Calculated properties

When C on O's site next to W on In's site in bixbyite In2O3 (Ia-3) is calculated with hybrid DFT (HSE06) (remark: the host may rearrange around C_O–W_In(+8); C_O–W_In(+8) may not be converged; a level of C_O–W_In may be missing; shallow levels aren't counted), the max. stable charge state is 8 e.
We ran hybrid DFT (HSE06) on C2H4CdCl2N4 (P21/c, No. 14) and found that its calculated smallest valence-to-conduction band separation at the same k-point is 5.72 eV and its calculated fundamental gap including spin–orbit effects is 5.68 eV.